Computed values

AlB$_{7}$N$_{8}$ (space group Imm2) was studied in GFN1-xTB (tight binding) (remark: doubtful: it relaxed to a cell whose proportions differ from the given one's by over 8%), where its volume of the conventional unit cell (32 atoms) equals 345.7 Å³ and its volume per atom equals 10.80 Å³.
Within r²SCAN, scandium pyrogermanate (space group I-42d) is found to have a volume of the conventional unit cell of 443.5 Å³ and a number of formula units Z of 4.
antifluorite lithium sulfide was studied in PBEsol, where its volume of the conventional unit cell (12 atoms) equals 180.8 Å³.
Within LDA, Na$_{2}$H$_{2}$OTe (space group Pm) is found to have a volume of the conventional unit cell (6 atoms) of 98.78 Å³.
LaThOF5 (space group P-6m2) was studied in r²SCAN, where its volume of the conventional unit cell equals 106.3 Å³, its number of formula units Z equals 1 and its volume per atom equals 13.29 Å³.
yavapaiite-type BaGeP$_{2}$O$_{8}$ was studied in r²SCAN, where its volume of the conventional unit cell (24 atoms) equals 313.0 Å³.
Within vdW-DF3-opt2, HfPd5Al4 (space group P4/mmm) is found to have a volume of the conventional unit cell of 149.4 Å³ and a number of formula units Z of 1.
Within r²SCAN, CoLi$_{2}$O$_{2}$ (space group P-4m2) is found to have a volume of the conventional unit cell of 94.10 Å³ and a number of formula units Z of 2.